DFT results

## Ga₃Rh₄Mn in R3̄m
r²SCAN results
ρλ along the worst axis: 25.1 ×10⁻¹⁶ Ω m²
transport spin polarization Pt: 36 %

## Al₈Zn₃Ca₃ in Immm
r²SCAN results
ρλ along the worst axis: 24.1 ×10⁻¹⁶ Ω m²

## Al₂Rh₂CoFeHf₂ in P4̄m2
r²SCAN results
ρλ along the worst axis: 37.8 ×10⁻¹⁶ Ω m²

## Pt8In2Sb in P4/mmm
r²SCAN results
ρλ along the worst axis: 24.5 ×10⁻¹⁶ Ω m²

## GaPd₂Sm in Pnma
r²SCAN results
ρλ along the worst axis: 24.1 ×10⁻¹⁶ Ω m²

## Zn₃Au₁₂Cu in P4/mmm
r²SCAN results
ρλ along the worst axis: 10.5 ×10⁻¹⁶ Ω m²

## Ru₂CoMn₃As₃ in Amm2
r²SCAN results
ρλ along the worst axis: 37.6 ×10⁻¹⁶ Ω m²
transport spin polarization Pt: -35 %

## Ti2Ir6B in P4/mmm
r²SCAN results
ρλ along the worst axis: 22.2 ×10⁻¹⁶ Ω m²

## PuTa4O11 in P6322
r2SCAN+U results
ρλ along the worst axis: 193 ×10⁻¹⁶ Ω m²
transport spin polarization Pt: 99 %

## Ni2Pt5Cu2 in C2/m
r²SCAN results
ρλ along the worst axis: 12.4 ×10⁻¹⁶ Ω m²
transport spin polarization Pt: 22 %

## Pd2SbTe2 in C2/m
r²SCAN results
ρλ along the worst axis: 21.0 ×10⁻¹⁶ Ω m²

## Ir₂ScY₂ in P4/mbm
r²SCAN results
ρλ along the worst axis: 24.0 ×10⁻¹⁶ Ω m²

## Mg2Cu2Al3 in C2/m
r²SCAN results
ρλ along the worst axis: 15.6 ×10⁻¹⁶ Ω m²

## NiAl2Si2 in Immm
r²SCAN results
ρλ along the worst axis: 19.7 ×10⁻¹⁶ Ω m²

## FeCeSi₂ in P1̄
r²SCAN results
ρλ along the worst axis: 74.0 ×10⁻¹⁶ Ω m²

## CuPd₂Sr₃ in Pnma
r²SCAN results
ρλ along the worst axis: 37.7 ×10⁻¹⁶ Ω m²

## Y₆Ge₂AsS₃ in C2/m
r²SCAN results
ρλ along the worst axis: 45.7 ×10⁻¹⁶ Ω m²

## Ba2AuGaP in P21/m
r2SCAN+rVV10 results
ρλ along the worst axis: 77.9 ×10⁻¹⁶ Ω m²

## Ga₃Zn₂Y₂ in Cmcm
r²SCAN results
ρλ along the worst axis: 59.0 ×10⁻¹⁶ Ω m²

## Rh₄NiW₃ in I4/mmm
r²SCAN results
ρλ along the worst axis: 23.4 ×10⁻¹⁶ Ω m²

## SnZnYb in P6₃mc
r²SCAN results
ρλ along the worst axis: 74.0 ×10⁻¹⁶ Ω m²

## Ca5In2Ga2 in Cmce
r²SCAN results
ρλ along the worst axis: 40.3 ×10⁻¹⁶ Ω m²

## WNb₅Ta₄ in P4/mmm
r²SCAN results
ρλ along the worst axis: 7.59 ×10⁻¹⁶ Ω m²

## ZnPd₂CaSr in Imm2
r²SCAN results
ρλ along the worst axis: 20.5 ×10⁻¹⁶ Ω m²

## PdNiSe₂ in P1̄
r²SCAN results
ρλ along the worst axis: 885 ×10⁻¹⁶ Ω m²

## NiAgSe₃ in C2/m
r²SCAN results
ρλ along the worst axis: 834 ×10⁻¹⁶ Ω m²

## Al₃PdBa in Cmcm
r²SCAN results
ρλ along the worst axis: 26.3 ×10⁻¹⁶ Ω m²

## Pt₈Rh₂Zr in C2/m
r²SCAN results
ρλ along the worst axis: 14.8 ×10⁻¹⁶ Ω m²
transport spin polarization Pt: -5 %

## Cr₈WTa₃ in P3m1
r²SCAN results
ρλ along the worst axis: 13.9 ×10⁻¹⁶ Ω m²

## NiHfP in P6̄m2
r²SCAN results
ρλ along the worst axis: 12.1 ×10⁻¹⁶ Ω m²

## GaRu₂La₂ in C2/c
r²SCAN results
ρλ along the worst axis: 55.7 ×10⁻¹⁶ Ω m²

## Pt2PdSb in P4/mmm
r²SCAN results
ρλ along the worst axis: 14.1 ×10⁻¹⁶ Ω m²